Computed values

- Ruddlesden–Popper Sr3Ti2O7 (I4/mmm): PBEsol cell volume (24 atoms) 307.1 Å³
- monoclinic InPtPdCa2 (C2): r²SCAN cell volume (20 atoms) 455.1 Å³